DFT results

diamond(110) contacted by Cd by r2SCAN with HSE06 band edges (remark: this method failed its lab check) -> n-type Schottky barrier 3.86 eV, p-type Schottky barrier 1.44 eV
film of TbMg(110) (Pm-3m) on ZnF2(110) (P4_2/mnm) by r2SCAN+rVV10 with HSE06 band edges (remark: this method failed a lab check: a barrier's change between two metals on one substrate; 4f levels left out) -> n-type Schottky barrier 0.435 eV, p-type Schottky barrier 5.72 eV
monolayer MoTe2 on Ta2Se by r2SCAN+rVV10 with HSE06 band edges (remark: this method failed a lab check: a barrier's change between two contacts, against spectra) -> n-type Schottky barrier 0.306 eV, p-type Schottky barrier 1.07 eV
InGaAs2(001) contacted by TaPt3 by r2SCAN with HSE06 band edges (remark: this method failed its lab check) -> n-type Schottky barrier -0.02 eV, p-type Schottky barrier 0.54 eV
ZnO(000-1) contacted by PdZn by r2SCAN with HSE06 band edges (remark: this method failed its lab check) -> n-type Schottky barrier -0.21 eV, p-type Schottky barrier 2.71 eV
Fm-3m NbN(100) on P42/ncm AuBr(001) by r2SCAN+rVV10 with HSE06 band edges (remark: this method failed a lab check: a barrier's change between two metals on one substrate) -> n-type Schottky barrier 1.71 eV, p-type Schottky barrier 0.79 eV
Cr(110) bonded to La2SiO5(−101) (X1 oxyorthosilicate structure) by r2SCAN+rVV10 with HSE06 band edges -> n-type Schottky barrier 2.05 eV
film of Zr(0001) (P6_3/mmc) on CdS(111)A (F-43m), fit 2 by r2SCAN+rVV10 with HSE06 band edges (remark: this method failed a lab check: a barrier's change between two metals on one substrate) -> n-type Schottky barrier 0.373 eV, p-type Schottky barrier 1.74 eV
1L SnSe supported on Tl(0001) by r2SCAN+rVV10 with HSE06 band edges (remark: this method failed a lab check: a barrier's change between two contacts, against spectra) -> n-type Schottky barrier 0.441 eV, p-type Schottky barrier 1.10 eV
Si(110) contacted by VZn3 by r2SCAN with HSE06 band edges (remark: this method failed its lab check) -> n-type Schottky barrier 0.40 eV, p-type Schottky barrier 0.72 eV
Fm-3m Pt(111) on Ima2 Ca2Ga2O5(010) by r2SCAN+rVV10 with HSE06 band edges (remark: this method failed a lab check: a barrier's change between two metals on one substrate) -> n-type Schottky barrier 1.84 eV, p-type Schottky barrier 2.17 eV
film of TiSi2(021) (Cmcm) on Dy2O3(110) (Ia-3) by r2SCAN+rVV10 with HSE06 band edges (remark: this method failed a lab check: a barrier's change between two metals on one substrate; 4f levels left out) -> n-type Schottky barrier 1.39 eV, p-type Schottky barrier 4.10 eV
RhGa on ZnTe(001) by r2SCAN with HSE06 band edges (remark: this method failed its lab check) -> n-type Schottky barrier 1.28 eV, p-type Schottky barrier 0.68 eV
film of CuAl(001) (C2/m) on HfSe2(0001) (P-3m1) by r2SCAN+rVV10 with HSE06 band edges (remark: this method failed a lab check: a barrier's change between two metals on one substrate) -> n-type Schottky barrier 0.18 eV, p-type Schottky barrier 0.82 eV
GaN–a-Ta0.7Zr0.3O2.35 interface by r2SCAN with hybrid band edges (remark: a learned potential made the glass; this method failed a lab check: barrier for electrons) -> conduction band discontinuity ΔEc (positive if higher in Ta0.7Zr0.3O2.35) 1.293 eV
P21/m Ta2Se3(10-1) on Pmn21 AgCd2GaS4(100) by r2SCAN+rVV10 with HSE06 band edges (remark: this method failed a lab check: a barrier's change between two metals on one substrate) -> n-type Schottky barrier 0.544 eV, p-type Schottky barrier 1.68 eV